DFT results

formula  space group  case  theory  remark  result
trigonal Sc6Hf2N7  P-3m1  -  DFT-PBEsol  -  rigidity modulus 145 GPa; Young's modulus (Y) 351 GPa
trigonal Al4Se3S  P3m1  -  r²SCAN+rVV10  -  m_h* (harmonic average over directions) 0.535 mₑ
cubic PdSbAs  P213  -  DFT (r2SCAN)  -  mean net atomic charge of Pd from Bader analysis -0.34 e; mean net atomic charge of Sb from Bader analysis 0.50 e; mean net atomic charge of As from Bader analysis -0.16 e
MgTa4Se8  C2/m  -  DFT (r2SCAN)  -  E_above_hull 52 meV per atom; cohesive energy E_c 5.12 eV atom⁻¹; ρ 7.94 g/cm^3; spin-orbit-corrected formation energy per atom -0.982 eV atom⁻¹
hexagonal Ti4InSiC2  P-6m2  -  PET-OMAD-S (machine-learned potential)  -  shear modulus (VRH average) 99.31 GPa; Young's modulus E in the Hill approximation 241.9 GPa; elastic stiffness c11 272.5 GPa; elastic stiffness c12 79.74 GPa; elastic stiffness c13 78.09 GPa; elastic stiffness c33 270.8 GPa
orthorhombic ZnGaON  Pca21  S dopant on a N site, in equilibrium with the competing phases the host would decompose into  r²SCAN with HSE06 band edges  -  defect formation energy at the valence band maximum (q = 0) 2.33 eV
rhombohedral GaRuF6 (11-20) surface  R-3  top layer 2 F, then F  DFT (r2SCAN)  -  specific surface energy 0.68 J m-2
PdPtAg14  Amm2  -  DFT (r2SCAN)  -  plasma frequency ω_p 6.68 eV; √⟨v_F²⟩ 10.2 ×10⁵ m/s; interconnect figure of merit ρλ 11.8 ×10⁻¹⁶ Ω m²; minimum plasma frequency 6.31 eV; largest principal value of ω_p 6.92 eV; ρ × λ (best axis) 11.5 ×10⁻¹⁶ Ω m²
AlSnBrCl4  C2/m  -  r²SCAN+rVV10  has imaginary modes; without LO-TO splitting  maximum zone-center phonon frequency (no LO-TO splitting) 507 cm⁻¹
Li3PS4  Pmn21  -  DFT (r2SCAN)  -  r2SCAN gap without SOC 3.17 eV
hexagonal Kr (krypton)  P63/mmc  under 0.5 GPa pressure  HSE06+D3  -  mean atomic volume 46.7 Å³ per atom
cubic NbMoFe4  F-43m  -  DFT (r2SCAN)  -  CIELAB lightness L* 82; CIELAB a* (+ red, − green) 0.00; yellowness (b*) 1; chroma (C*_ab) 1
orthorhombic TiNbRu  Cmcm  -  DFT (r2SCAN)  -  abs. cross section per particle volume (small sphere in water, 400–700 nm) 7.9 μm²/μm³; abs. cross section per particle volume (small sphere in water, 700–1350 nm) 3.2 μm²/μm³
monoclinic NaGaBr3  P21/m  -  r²SCAN+rVV10  -  electron band mass 1.10 mₑ
tetragonal Zn4TeSe2S  I-42m  neutral missing Se atom, Se-rich conditions  DFT (r2SCAN)  -  defect formation energy (no ionic relaxation) 4.59 eV; ΔM_tot 0.0 μ_B
Ca5Ge2Te2  Cmce  -  r²SCAN+rVV10  -  bulk modulus K 46 GPa
monoclinic SrBi2O4  C2/m  H in an interstitial position, under the most favorable growth conditions for the defect  r²SCAN+rVV10 with HSE06 band edges  -  defect formation energy at the valence band maximum (q = +1) -1.97 eV; defect formation energy at the valence band maximum (q = -1) 4.49 eV
defect chalcopyrite zinc gallium telluride  I-4  Cr dopant on a Zn site, under the most favorable growth conditions for the defect  r²SCAN+rVV10 with HSE06 band edges  further charges may be stable  defect formation energy with E_F halfway between the VBM and CBM 0.86 eV
orthorhombic Co13Ga3  Amm2  -  DFT (r2SCAN)  -  total magnetic moment per atom 1.34 μB per atom
orthorhombic Tb3O2(SeO3)2Cl  Pnma  -  DFT (r2SCAN)  -  mean net atomic charge of Tb from Bader analysis 2.23 e; mean net atomic charge of Se from Bader analysis 2.07 e; mean net atomic charge of Cl from Bader analysis -0.78 e; mean net atomic charge of O from Bader analysis -1.26 e
triclinic Li6Ni5O10  P-1  -  r²SCAN+U  -  E_form -1.49 eV atom⁻¹
a-SiO2 covered by Al3Be  -  -  r²SCAN with HSE06 band edges  a learned potential made the glass; doubtful  hole barrier height 5.386 eV
rhombohedral Ba3HoInS6  R-3c  -  r²SCAN+rVV10  4f levels left out  calculated smallest direct band-gap energy E_g,dir 3.04 eV
Li3P (10-10) on a Na3P (0001) substrate, lattice match 2  -  -  r²SCAN+rVV10  -  ideal work of separation (W_sep) 0.720 J m-2; minimum interfacial distance 2.46 Å; interfacial dipole shift 0.120 eV
orthorhombic MnIrO4  Cmmm  -  r²SCAN+U  -  total DOS at the Fermi energy calculated with SOC 0.24 per eV per atom
InC  Pma2  -  r²SCAN+rVV10  -  total magnetic moment per atom 0.00 μB per atom
cubic Rb2AgCuF6  Fm-3m  -  r²SCAN shifted to the HSE06 gap  -  α_dir(589 nm) 81 per μm; ideal solar cell efficiency for a 0.5 μm thick absorber with direct absorption only 21.9 %
K0.5Na0.5SbO3/La0.5Bi0.5Al0.75In0.25O3 heterojunction, (001) orientation, at the in-plane lattice constant of SrTiO3  -  -  a dielectric-dependent hybrid+SOC  this method failed a lab check: barrier for electrons  conduction band lineup (second layer measured from the first layer) 2.865 eV
C18H12FNO3  P-1  -  r²SCAN+SOC  -  SOC-corrected r2SCAN band gap 1.13 eV
rhombohedral AgIO3 (silver(I) iodate)  R3m  -  r²SCAN+D4  -  low-frequency dielectric constant 11.9
majindeite (Mg2Mo3O8)  -  missing O atom, on the 2a site, fractional coordinates 0, 0, 0.08  r²SCAN with HSE06 band edges  further charges may be stable  zero-phonon line for electron capture in charge state +1 1.03 eV; Franck-Condon shift d_FC for capture of an electron by a center of charge +1 0.38 eV; average phonon energy ⟨ħω⟩ for electron trapping at a defect of charge +1 56 meV; S (Huang–Rhys, lower bound) for e⁻ capture at q = +1 6.7; classical energy barrier to non-radiative electron capture by the defect in charge state +1 0.28 eV; E_em (radiative e⁻ capture, initial charge +1) 0.65 eV
monoclinic TlHP2O7  P21/c  electrons in the conduction band  r²SCAN+SOC  -  maximum PF/τ at 300 K 3.1 ×10¹⁰ W/(m K² s); maximum PF/τ at 600 K 8.3 ×10¹⁰ W/(m K² s); maximum PF/τ at 900 K 14 ×10¹⁰ W/(m K² s)